Simulation summary

As2 Ca1 K2 O7 [C2/c]
functional: r2SCAN
unit cell volume (48 atoms): 745.4 Å³

Al1 B2 Ga1 N4 [Amm2]
functional: PBEsol
unit cell volume: 131.4 Å³
number of formula units Z: 2